SrZn(CO3)2 in R-3, (0001) surface, ending in half a plane of Zn over CO3, from the bulk band edges by HSE06 hybrid DFT => surface ionization energy 7.69 eV
tetragonal lanthanum nickel germanide (LaNi9Ge2) in I41/amd, no. 141 by r2SCAN meta-GGA => states at the Fermi level per eV per atom of its element (La 5d) 0.24, states at the Fermi level per eV per atom of its element (La 4f) 0.039, states at the Fermi level per eV per atom of its element (Ni 3d) 0.61, states at the Fermi level per eV per atom of its element (Ge 4s) 0.055, states at the Fermi level per eV per atom of its element (Ge 4p) 0.16
orthorhombic titanium niobium germanide (TiNb2Ge) in Cmcm, no. 63 by r2SCAN meta-GGA => volume 17.3 Å³/atom
Eu2H3Cl in P-3m1 by r2SCAN meta-GGA => effective density of valence states at 300 K 1.9e+18 per cm³, distance to the next valence band of its spin 0.66 eV, distance to the valence top of the other spin 2.14 eV
hexagonal molybdenum silicide (MoSi) in P-6m2, no. 187, (11-22)-oriented surface by r2SCAN meta-GGA => surface energy 2.40 J/m2
orthorhombic hafnium iron hydride (HfFeH) in Pmma, no. 51 by rVV10 => magnetic moment 0.32 μB/atom
orthorhombic intermetallic MgRuAl in Pmmm, no. 47 by HSE06 hybrid DFT => bulk modulus 105 GPa
tetragonal ordered Zn0.5Cd0.25Hg0.25Se in I-42m, no. 121 by HSE06 hybrid DFT => electron effective mass 0.10 m_e
Cu2CdSnS2Se2 in C2 by r2SCAN meta-GGA => mean distance from Cu to its 4 nearest neighbours 2.369 Å
Na2HgPb in F-43m by HSE06 + spin-orbit coupling => undoped Seebeck coefficient (300 K) -23 μV/K, undoped Seebeck coefficient (600 K) -47 μV/K, undoped Seebeck coefficient (900 K) -65 μV/K
orthorhombic AmB4O7 in Pmn21, no. 31 by r2SCAN meta-GGA => formation energy -2.71 eV/atom
Rh2PtZn in I-4m2 by r2SCAN meta-GGA => interband ε2 (3 eV) 18, interband ε2 (5 eV) 6.4
cubic aluminum titanium oxide (AlTi2O4) in Fd-3m, no. 227 by r²SCAN, for the best-conducting or the mean polarisation (remark: above a zero of ε1 at 0.37 eV that is too damped to count) => energy of the lowest plasmon for the best-conducting or the mean polarisation 2.58 eV
orthorhombic intermetallic BaIrCuAl5 in Imm2, no. 44 by r2SCAN meta-GGA => superconducting temperature at other mu star (0.10) 0.12 K, superconducting temperature at other mu star (0.16) 0.00 K
orthorhombic ErSCl in Pmmn, no. 59 by r²SCAN+rVV10 => rms displacement along one axis at 0 K (Er) 0.036 Å, rms displacement along one axis at 0 K (S) 0.051 Å, rms displacement along one axis at 0 K (Cl) 0.061 Å
orthorhombic cesium selenide (Cs2Se3) in Cmc21, no. 36 by HSE06 + spin-orbit coupling => undoped Seebeck coefficient (900 K) -876 μV/K
YHf2B6 in P6/mmm by r2SCAN meta-GGA => calculated band gap 0.00 eV
trigonal Ge3SeTe2 in P3m1, no. 156 by PET-OMAD-S (machine-learned potential) => elastic constant C44 35.62 GPa, Poisson's ratio (Hill average) 0.244, longitudinal speed of sound in a polycrystal 3.482 km/s, transverse speed of sound in a polycrystal 2.026 km/s, elastic Debye temperature 229.8 K
hexagonal tantalum manganese silicide (TaMnSi) in P-62m, no. 189 by r2SCAN meta-GGA => volume 14.0 Å³/atom
rhombohedral intermetallic La2YMg9 in R-3m, no. 166 by r2SCAN meta-GGA => calculated band gap 0.00 eV
triclinic magnesium vanadium oxide (MgV2O4) in P1, no. 1 by r²SCAN+U shifted to the HSE06 gap => refractive index at long wavelengths 2.09, electronic permittivity 4.35, refractive index at 589 nm 2.18, birefringence at long wavelengths 0.099, birefringence at 589 nm 0.144, onset of direct absorption at 1 per μm 2.82 eV
monoclinic intermetallic Ru3Al5 in C2/m, no. 12 by r2SCAN meta-GGA => formation energy -0.62 eV/atom
hexagonal Ta2CBi in P63/mmc, no. 194 by r2SCAN meta-GGA => density 14.48 g/cm³, cohesive energy 6.59 eV/atom, states at Fermi level 0.559 per eV per atom
orthorhombic La2CoO4 by r²SCAN+U => magnetic moment 0.00 μB/atom
Ca2Mg2As2O in I4/mmm by r2SCAN meta-GGA => energy above hull 12 meV/atom, cohesive energy 4.06 eV/atom, density 3.69 g/cm³
Ni8PdS8 in Fm-3m by r2SCAN meta-GGA => permittivity at 633 nm (ε1) 0.38, permittivity at 633 nm (ε2) 14
rhombohedral niobium tungsten oxide (Nb3WO6) in R3, no. 146 by r²SCAN+D3(BJ)-ATM => formation energy -2.19 eV/atom
orthorhombic chromium monoxide (110) in Cccm, no. 66, terminated by a half layer of Cr over CrO2 by r²SCAN+U => surface energy 1.02 J/m2
C10H8CdCl2N2 in Pban, (021) surface, ending in half a plane of H over 2 C, from the bulk band edges by r²SCAN+rVV10 => surface ionization energy 6.72 eV
CoPtF6 in R-3, temperature: 300, mass of: Pt, mass: 59.0 by Boltzmann equation in r²SCAN, with Pt's mass set to 59 => mean width of the phonons, as a share of their frequency, at 300 K by the Boltzmann equation in r2SCAN, with one element's mass changed 2.40 %, share of the lattice thermal conductivity that is tunnelling between modes at 300 K by the Boltzmann equation in r2SCAN, with one element's mass changed 4.00 %, share of the heat-carrying phonons' scattering that is by four-phonon collisions at 300 K by the Boltzmann equation in r2SCAN, with one element's mass changed 9.0 %, free path beyond which half of the heat is carried at 300 K by the Boltzmann equation in r2SCAN, with one element's mass changed 28.8 nm
orthorhombic palladium sulfide (Pd2S3) in Pmmn, no. 59 by r²SCAN+rVV10 shifted to the HSE06 gap => calculated onset above band gap 0.83 eV, onset of direct absorption at 10 per μm 2.16 eV, direct absorption at 589 nm 5.8 per μm, efficiency of an ideal solar cell 0.5 μm thick by direct absorption 15.1 %
Fe3Al in Fm-3m, (110) surface by RPBE => adsorption energy of whole N2 in RPBE -0.35 eV